Simulation summary

crystal; symmetry; system; method; result
B5N3P2; No. 44; -; rSCAN; median optical excitation energy 8.117 eV
Ta5Pt; No. 12; -; PET-OMAD-S (machine-learned potential); compression modulus 206 GPa
Ni5ZnS; No. 123; -; DFT (r2SCAN); "elastic constant C11 285 GPa; elastic constant C12 161 GPa; elastic constant C13 139 GPa; elastic constant C33 288 GPa; elastic constant C44 89.6 GPa; elastic constant C66 117 GPa"
Ca3Zn2O5; Pmn21; -; DFT (r2SCAN); formation energy -2.57 eV atom⁻¹
SrTl2O2; No. 166; two-dimensional structure, 3 layers; HSE06+D3; cleavage energy 0.26 J/m2
BeHgS2; No. 122; -; mTASK; me* 0.32 m_e
Na2Au2ThTe4; No. 12; -; hybrid DFT (HSE06); "theoretical smallest direct gap 0.53 eV; theoretical band gap with SOC 0.47 eV; theoretical min. direct gap (incl. SOC) 0.47 eV"
AcHICl; No. 160; -; r2SCAN+rVV10; "area-normalized exfoliation energy 12.0 meV Å⁻²; layer exfoliation energy (ΔE_exf) 48 meV per atom; vacuum level difference between the two sides of the monolayer 0.27 eV"
Sn2SiC; No. 8; -; MACE-MPA-0 (machine-learned potential); atomic volume 21.5 Å³/atom
PuB4; No. 127; -; DFT (r2SCAN); "NN B–B separation 1.63 Å; closest Pu–B contact distance 2.72 Å"
Sc8SiTe4Se3; No. 166; -; DFT (r2SCAN); resistivity–mean free path product along the worst axis 43.2 ×10⁻¹⁶ Ω m²
YLuAu6; No. 25; +0.75% uniaxial strain along [001]; r2SCAN+SOC; theoretical band gap Eg 0.00 eV